Simulation summary

DFT-PBEsol run on SrAuO2 [Cmmm] finished: unit cell volume = 244.7 Å³, number of formula units Z = 4
vdW-DF2 run on Al2InGaPSb3 [Amm2, #38] finished: conventional cell volume = 504.8 Å³, number of formula units Z = 2
DFT-PBE run on KNaNiH6 [F-43m, #216] finished: cell volume = 447.5 Å³, number of formula units Z = 4
PBE0 run on TiSnO4 [I-4m2, #119] finished: unit-cell volume = 150.1 Å³, number of formula units Z = 2